{"compound": "Y₂Pd₄Au₃", "space_group": "C2/m", "method": "r²SCAN", "shortest Au–Au bond length [Å]": 2.76, "closest Pd–Au contact distance [Å]": 2.78, "closest Y–Pd contact distance [Å]": 2.80}
{"compound": "C₇H₁₃IO₅", "space_group": "C2", "method": "r²SCAN+rVV10", "closest H–O contact distance [Å]": 0.98, "closest C–H contact distance [Å]": 1.08, "shortest C–C bond length [Å]": 1.33, "closest C–O contact distance [Å]": 1.41, "closest C–I contact distance [Å]": 2.11}
{"compound": "MgZr₅Sb₃", "space_group": "P6₃/mcm", "method": "r²SCAN", "closest Mg–Zr contact distance [Å]": 2.88, "closest Zr–Sb contact distance [Å]": 2.95, "shortest Zr–Zr bond length [Å]": 2.96}
{"compound": "SrLaN2", "space_group": "C2/m", "method": "r²SCAN", "shortest N–N bond length [Å]": 1.34, "closest La–N contact distance [Å]": 2.39, "closest Sr–N contact distance [Å]": 2.62}